{"formula": "Y2Zn3Ga2", "sg": "C2/m, monoclinic", "xc": "r²SCAN", "imaginary part of the interband dielectric function at 3 eV": 15, "imaginary part of the interband dielectric function at 5 eV": 7.8}
{"formula": "MgZrInGa", "sg": "Pmmm, orthorhombic", "xc": "r²SCAN", "imaginary part of the interband dielectric function at 3 eV": 16, "imaginary part of the interband dielectric function at 5 eV": 12}
{"formula": "Sc2AgAu", "sg": "Fm-3m, cubic", "xc": "r²SCAN", "imaginary part of the interband dielectric function at 3 eV": 8.1, "imaginary part of the interband dielectric function at 5 eV": 6.4}
{"formula": "La4AgIn12", "sg": "Im-3m, cubic", "xc": "r²SCAN", "imaginary part of the interband dielectric function at 3 eV": 9.4, "imaginary part of the interband dielectric function at 5 eV": 7.7}
{"formula": "CaMn3Ga4O12", "sg": "Im-3, cubic", "xc": "r2SCAN+U", "imaginary part of the interband dielectric function at 0.5 eV": 9.3, "imaginary part of the interband dielectric function at 0.75 eV": 3.1, "imaginary part of the interband dielectric function at 1 eV": 1.8, "imaginary part of the interband dielectric function at 1.25 eV": 1.1, "imaginary part of the interband dielectric function at 1.5 eV": 1.1, "imaginary part of the interband dielectric function at 2 eV": 0.26}
{"formula": "HfAuAl", "sg": "P-62m", "xc": "r²SCAN", "imaginary part of the interband dielectric function at 3 eV": 18, "imaginary part of the interband dielectric function at 5 eV": 10}
{"formula": "Zn4Ga", "sg": "C2/m, monoclinic", "xc": "r²SCAN", "imaginary part of the interband dielectric function at 0.5 eV": 70, "imaginary part of the interband dielectric function at 0.75 eV": 28, "imaginary part of the interband dielectric function at 1 eV": 20, "imaginary part of the interband dielectric function at 1.25 eV": 22, "imaginary part of the interband dielectric function at 1.5 eV": 28, "imaginary part of the interband dielectric function at 2 eV": 34}
{"formula": "HfPt4Al3", "sg": "R-3m, rhombohedral", "xc": "r²SCAN", "imaginary part of the interband dielectric function at 3 eV": 7.9, "imaginary part of the interband dielectric function at 5 eV": 6.7}
{"formula": "PdTe2", "sg": "Pnma, orthorhombic", "xc": "r2SCAN+rVV10", "imaginary part of the interband dielectric function at 0.5 eV": 81, "imaginary part of the interband dielectric function at 0.75 eV": 56, "imaginary part of the interband dielectric function at 1 eV": 51, "imaginary part of the interband dielectric function at 1.25 eV": 43, "imaginary part of the interband dielectric function at 1.5 eV": 37, "imaginary part of the interband dielectric function at 2 eV": 24}
{"formula": "La3Ag3Au2", "sg": "P-62m, hexagonal", "xc": "r²SCAN", "imaginary part of the interband dielectric function at 3 eV": 7.8, "imaginary part of the interband dielectric function at 5 eV": 5.7}
{"formula": "MgCo6Ge6", "sg": "Immm, orthorhombic", "xc": "r²SCAN", "imaginary part of the interband dielectric function at 3 eV": 12, "imaginary part of the interband dielectric function at 5 eV": 16}
{"formula": "LaYSc2Se4", "sg": "P2/m, monoclinic", "xc": "r²SCAN", "imaginary part of the interband dielectric function at 0.5 eV": 22, "imaginary part of the interband dielectric function at 0.75 eV": 6.5, "imaginary part of the interband dielectric function at 1 eV": 3.8, "imaginary part of the interband dielectric function at 1.25 eV": 3.2, "imaginary part of the interband dielectric function at 1.5 eV": 2.9, "imaginary part of the interband dielectric function at 2 eV": 2.6}
{"formula": "Pd5AlGe", "sg": "P4/mmm, tetragonal", "xc": "r²SCAN", "imaginary part of the interband dielectric function at 3 eV": 9.6, "imaginary part of the interband dielectric function at 5 eV": 4.9}
{"formula": "Y2Au3Al4Si2", "sg": "Cmmm", "xc": "r²SCAN", "imaginary part of the interband dielectric function at 3 eV": 13, "imaginary part of the interband dielectric function at 5 eV": 7.6}
{"formula": "Sr3Ga2Ge2", "sg": "Immm, orthorhombic", "xc": "r²SCAN", "imaginary part of the interband dielectric function at 0.5 eV": 3.3, "imaginary part of the interband dielectric function at 0.75 eV": 3.3, "imaginary part of the interband dielectric function at 1 eV": 10, "imaginary part of the interband dielectric function at 1.25 eV": 12, "imaginary part of the interband dielectric function at 1.5 eV": 11, "imaginary part of the interband dielectric function at 2 eV": 14}
{"formula": "Y3CuAl4", "sg": "Pmmn", "xc": "r²SCAN", "imaginary part of the interband dielectric function at 3 eV": 12, "imaginary part of the interband dielectric function at 5 eV": 7.4}
{"formula": "CuPt2Te4", "sg": "Cmmm, orthorhombic", "xc": "r2SCAN+rVV10", "imaginary part of the interband dielectric function at 0.5 eV": 31, "imaginary part of the interband dielectric function at 0.75 eV": 25, "imaginary part of the interband dielectric function at 1 eV": 21, "imaginary part of the interband dielectric function at 1.25 eV": 25, "imaginary part of the interband dielectric function at 1.5 eV": 23, "imaginary part of the interband dielectric function at 2 eV": 16}
{"formula": "NbPd2Ge3", "sg": "Pmc21, orthorhombic", "xc": "r²SCAN", "imaginary part of the interband dielectric function at 3 eV": 16, "imaginary part of the interband dielectric function at 5 eV": 12}
{"formula": "Cu8AuZn4", "sg": "Pmm2, orthorhombic", "xc": "r²SCAN", "imaginary part of the interband dielectric function at 3 eV": 8.0, "imaginary part of the interband dielectric function at 5 eV": 5.7}
{"formula": "BaPdPt2In4", "sg": "R-3m", "xc": "r²SCAN", "imaginary part of the interband dielectric function at 3 eV": 8.4, "imaginary part of the interband dielectric function at 5 eV": 5.5}
{"formula": "PaTcPO", "sg": "P4/nmm, tetragonal", "xc": "r²SCAN", "imaginary part of the interband dielectric function at 3 eV": 8.9, "imaginary part of the interband dielectric function at 5 eV": 6.9}
{"formula": "Y3Pd3Zn8", "sg": "Immm", "xc": "r²SCAN", "imaginary part of the interband dielectric function at 0.5 eV": 102, "imaginary part of the interband dielectric function at 0.75 eV": 72, "imaginary part of the interband dielectric function at 1 eV": 42, "imaginary part of the interband dielectric function at 1.25 eV": 34, "imaginary part of the interband dielectric function at 1.5 eV": 26, "imaginary part of the interband dielectric function at 2 eV": 15}
{"formula": "La3Mg3IrAu2", "sg": "P-62m, hexagonal", "xc": "r²SCAN", "imaginary part of the interband dielectric function at 3 eV": 9.9, "imaginary part of the interband dielectric function at 5 eV": 6.8}
{"formula": "Pd4Pt5Ag2", "sg": "C2/m, monoclinic", "xc": "r²SCAN", "imaginary part of the interband dielectric function at 3 eV": 11, "imaginary part of the interband dielectric function at 5 eV": 4.9}